formula; space group; system; functional; min. optical phonon freq. at Γ (imag. as negative) [cm-1]
Na2Ag2Al; Immm; -; HSE12s; 58.06
trigonal NaLiTa2S4; P-3m1; -; DFT-LDA; 46.88
orthorhombic SnSi4C; Imm2; at 8 GPa; DFT (r2SCAN); 83.56
orthorhombic TaW5; Cmmm; -; HISS; 161.7